Simulation summary

According to DFT-PBE, orthorhombic GaAlAsSb (Pmm2) ((001) in-plane biaxial strain of -1%) has a longest Al–X distance (X = first-shell neighbor) of 2.651 Å and a lattice strain perpendicular to the (001) planes of 0.891 %.